Calculated properties

formula	space group	functional	R(450 nm) [%]	R(550 nm) [%]	R(633 nm) [%]	R(650 nm) [%]
MgHfAgAu	F-43m	DFT-r2SCAN	36	41	53	55